{"compound": "trigonal Ga2V2S5", "space_group": "P-3m1", "system": "start: r²SCAN", "method": "spin-polarised G₀W₀@r2SCAN (with r2SCAN+U's spin-orbit coupling added)", "band gap by G0W0 from r2SCAN with spin-orbit coupling [eV]": 0.80, "splitting of the conduction edge between the spins by G0W0 from r2SCAN with spin-orbit coupling [eV]": 0.00, "margin from the conduction edge up to the lowest empty d level by G0W0 from r2SCAN with spin-orbit coupling [eV]": 1.31}